Computed values

[DFT-PBE] Al3Sc2YN6 (Cm): unit cell volume = 266.4 Å³, number of formula units Z = 2
[r2SCAN+rVV10] Zn2CuCoMgAs3 (R-3m): unit cell volume (hexagonal axes) = 811.2 Å³, number of atoms in the cell = 48